DFT results

* Fe3CoAl4 (space group P4/mmm, #123): r2SCAN mean Bader charge (Fe) -1.42 e, mean Bader charge (Co) -2.25 e, mean Bader charge (Al) 1.63 e